Simulation summary

formula; symmetry; functional; remark; result
SrCoNO2; P4/mmm; revPBE; -; net magnetic moment 0.35 μB/formula unit
TiNb4; I4/m; DFT (r2SCAN); -; total magnetic moment per formula unit 1.2 μ_B
LaCu9Cd2; P6_3/mmc; DFT (r2SCAN); -; magnetic moment per formula unit 0.00 μB
VHfCN; P4/mmm; DFT (PBE); doubtful; net magnetic moment 0.23 μB per formula unit
wurtzite-derived manganese germanium nitride; -; DFT (r2SCAN); -; total spin moment 0.00 μB/formula unit
Ni3In7; Im-3m; DFT (r2SCAN); -; net magnetic moment 0.00 μB/formula unit
TiCuNiAl; P4mm; DFT-LDA; -; net moment 0.00 μB/formula unit
Ti3NbC4; Pm-3m; DFT (r2SCAN); -; total spin moment 0.00 μB/formula unit
TaO2(NO3); I4/m; r²SCAN+rVV10; -; magnetic moment 0.00 μB per formula unit
Ni2Se3O8; C2/c; DFT (r2SCAN); -; total magnetic moment per formula unit 0.00 μ_B
KFeSi2O6; C2/c; DFT (r2SCAN); -; total magnetic moment per formula unit 0.00 μ_B
YbNiIr; Imma; DFT (r2SCAN); -; magnetic moment 0.41 μB per formula unit